DFT results

r²SCAN with HSE06 band edges run on Sr2BN2F (Pnma, orthorhombic), antisite N on the F sublattice (NF), defect formation energy minimized over growth conditions (remark: further charges may be stable) finished: defect formation energy ΔHD,q (q = -2, EF = EV) = 7.16 eV
r²SCAN + SOC run on RbCaBr3 (Pnma, orthorhombic) finished: spin splitting of the valence band = 0.00 meV, valence-band spin-splitting strength αv = 0.00 eV Å, spin-splitting energy ΔE (CB) = 0.00 meV, CB spin-splitting coefficient α = 0.00 eV Å
optPBE-vdW run on Ce2PtRh5B2 (I4/mmm, tetragonal) (remark: doubtful: it includes the strain energy of another functional's geometry) finished: ΔEf = -0.7 eV/atom
HSE06 run on Cu3Ag3In2 (R-3m), 1 + 1 superlattice finished: calculated bandgap = 0.0 eV
r²SCAN run on Ba3CaW2O6F8 (P1) (remark: doubtful) finished: hole eff. mass (directional harmonic avg.) = 4.829 m₀
r²SCAN run on V4Mn3Ir (Pmmm) finished: magnetic moment per atom = 0.0 μB per atom
r²SCAN run on Mg2Ir3Zn6 (C2/m, monoclinic) finished: bare Drude plasma energy = 4.43 eV, lowest of the three principal unscreened plasma energies = 3.15 eV, lowest plasmon excitation energy = 16.11 eV, localised surface plasmon Q factor (−ε1/ε2) for 633 nm light = 0.02, solar absorptance of an opaque sample = 43 %, visible light transmission (VLT) through a 10 nm film = 33 %
r²SCAN+rVV10 run on In4Se3S (Pmn21) finished: avg. Bader charge (In) = 0.90 e, avg. Bader charge (Se) = -0.88 e, avg. Bader charge (S) = -0.98 e
r²SCAN+rVV10 run on Pd5S2 (C2/c, monoclinic) finished: magnetic moment per atom = 0.0 μB per atom
r²SCAN run on MnRh2Pt (P4/mmm) finished: Vzz at the Mn nucleus = -0.81 ×10²¹ V/m², magnitude of the Mn quadrupole coupling constant = 6.48 MHz, highest pure quadrupole resonance frequency of manganese = 1.93 MHz, Vzz at the Rh nucleus = 2.33 ×10²¹ V/m², Rh-site field-gradient asymmetry parameter = 0.03
r²SCAN+U run on Ti4VO8 (P1, triclinic) finished: shear modulus = 74.5 GPa, modulus of elasticity = 183 GPa, Poisson ratio (ν) = 0.23, ρ_calc = 4.12 g cm⁻³, modulus of hydrostatic compression = 104 GPa, elastic anisotropy (universal index) = 0.66
r²SCAN+rVV10 run on Ca2BiS (R-3m, rhombohedral) (remark: elastically unstable) finished: ρ_calc = 4.86 g cm⁻³
r²SCAN run on NiAs-type FeN (P63/mmc, hexagonal) finished: real permittivity ε′ at 633 nm = -5.3, Im(ε) at 633 nm = 22
r²SCAN run on Hg2BeTe3 (Cmc21, orthorhombic), (100)-oriented surface finished: E_vac − E_VBM = 5.2 eV
r²SCAN run on WCo3Ni2 (P-62m) finished: ρ_calc = 11.61 g cm⁻³, energy above the convex hull of competing phases = 67 meV/atom, cohesive energy = 5.21 eV/atom, D(EF) = 0.41 per eV per atom
r²SCAN run on BiAl(BO3)2 (C2), at 300 K finished: frequency at 50% cumulative lattice thermal conductivity for 100 nm grains = 51 cm^-1
r²SCAN+rVV10 run on In3AsSe6 (P-1, triclinic) finished: ρ_calc = 5.44 g cm⁻³, energy above the convex hull of competing phases = 35 meV/atom, cohesive energy = 3.23 eV/atom
r²SCAN+rVV10 run on Fm-3m NaCl(100) on P21/c La2SiO5(10-1) finished: ideal work of separation (W_sep) = 0.409 J/m^2, shortest interatomic distance across the interface = 2.29 Å, interface dipole Δ = -0.0811 eV
r²SCAN run on BiSc2NpO8 (Cmmm, orthorhombic) finished: largest on-site spin moment (sphere-integrated) = 1.08 μB
r²SCAN run on BaRhV2O8 (P-3, trigonal) finished: largest on-site spin moment (sphere-integrated) = 0.51 μB
r²SCAN+rVV10 run on La4IrTe2Se (P2/m, monoclinic) finished: abs. cross section per particle volume (small sphere in water, 400–700 nm) = 9.1 μm²/μm³, abs. cross section per particle volume (small sphere in water, 700–1350 nm) = 11 μm²/μm³
r²SCAN run on Zr3O (R-3c, rhombohedral), T = 600 K finished: Λ_median of heat-carrying phonons = 19 nm, κ-weighted median phonon speed = 2.6 km/s, median phonon scattering time for heat-carrying modes = 7.9 ps
HSE06 + SOC run on hexagonal Rb3Bi (P63/mmc, hexagonal) finished: thermoelectric power of the undoped crystal at 300 K = -49 uV/K, thermoelectric power of the undoped crystal at 600 K = -65 uV/K, thermoelectric power of the undoped crystal at 900 K = -76 uV/K
r²SCAN+rVV10 shifted to the HSE06 gap run on K2SrSnSe4 (I-42m) finished: RI (long-wavelength limit) = 2.29, high-frequency dielectric constant = 5.23, n(589 nm) = 2.46, long-wavelength refractive-index anisotropy = 0.056, birefringence at 589 nm = 0.062, Abbe number = 8.5
r²SCAN+rVV10 run on Pm-3m HfIr3(111) on P42/mnm MoO2(100) finished: ideal work of separation (W_sep) = 2.83 J/m^2, shortest interatomic distance across the interface = 2.11 Å, Φ(HfIr3) − Φ(MoO2) = -1.34 eV
r²SCAN+rVV10 run on Cs3NaMg4Te4Cl4 (P-43m, cubic) finished: energy above the convex hull of competing phases = 72 meV/atom
r²SCAN+rVV10 run on Hf3ZrSe8 (R-3m) finished: energy above the convex hull = 9 meV/atom, cohesive energy = 5.51 eV/atom, ρ_calc = 6.70 g cm⁻³, E_form (SOC) = -1.541 eV/atom
r²SCAN+U run on Sc2V3O8 (P-1, triclinic) finished: bulk modulus K = 188 GPa
r²SCAN run on CaPbZn2F8 (I-4, tetragonal) finished: ΔEf = -3.0 eV/atom
r²SCAN run on TaNb2C2 (Immm, orthorhombic) finished: mean interband ε″ (800–2500 nm) = 25
PBEsol+DMFT run on VMn3Ge2C2 (P3m1, trigonal) finished: largest long-lived d-shell local moment in the paramagnetic state = 1.685 μB, maximum short-time (τ = 0) d-shell moment = 2.433 μB
r²SCAN run on Pb2YSbO6 (C2/c) finished: conduction-band density-of-states effective mass = 0.47 m₀, CB effective density of states at 300 K = 8.2e+18 per cm³, energy difference between the first and second conduction bands = 0.74 eV, hole mass = 1.5 m₀, valence-band density-of-states effective mass = 3.9 m₀, VB effective density of states at 300 K = 1.9e+20 per cm³